r2SCAN+U run on melilite-type K2CoV2O7 finished: Curie–Weiss temperature = 2.5 K
r2SCAN+U run on FeBO3 (P63/mmc) finished: Curie–Weiss temperature = -173 K
r2SCAN+U run on CaMgMnO4F (C2/c) finished: Curie–Weiss temperature = -3.3 K
r2SCAN+U+rVV10 run on RbNaCoBr4 (P21/m) finished: Curie–Weiss temperature = -6.1 K
DFT (r2SCAN) run on Sc2CoSi2 (C2/m) finished: Curie–Weiss temperature = 102 K
DFT (r2SCAN) run on Ca2CrVO6 (P21/c) finished: Curie–Weiss temperature = -265 K
DFT (r2SCAN) run on Cu2(PO4)F (C2/c) finished: Curie–Weiss temperature = -60 K
DFT (r2SCAN) run on Gd3Sb5O12 (I-43m) finished: Curie–Weiss temperature = -4.3 K
DFT (r2SCAN) run on Zn2MnTe3 (P3m1) finished: Curie–Weiss temperature = -392 K
DFT (r2SCAN) run on TiTe (P63/mmc) finished: Curie–Weiss temperature = -212 K
r2SCAN+U run on Fe3OF5 (Pm) finished: Curie–Weiss temperature = -477 K
DFT (r2SCAN) run on RuO2 (P42/mnm) (remark: The state that began with all its spins parallel has lost its moments, and lies 31 meV per spin above this order in r2SCAN, which is far less than parallel spins do in the model. So its spins don't follow the model, and none of these values can be relied on) finished: Curie–Weiss temperature = -587 K